First-principles data

- lanthanum tristannide/O-terminated diamond(001) stack: r2SCAN with HSE06 band edges (remark: this method failed its lab check) electron barrier 4.44 eV, hole barrier 0.86 eV
- CoSi2 on Ge(111): r2SCAN with HSE06 band edges electron barrier 0.71 eV, hole barrier -0.05 eV
- VNi2Ga on Si(110): r2SCAN with HSE06 band edges (remark: this method failed its lab check) electron barrier 0.50 eV, hole barrier 0.62 eV
- cubic titanium nitride (100) contact on rhombohedral CaPdF₆(01-12): r2SCAN+rVV10 with HSE06 band edges (remark: this method failed a lab check: a barrier's change between two metals on one substrate) electron barrier 0.66 eV, hole barrier 3.77 eV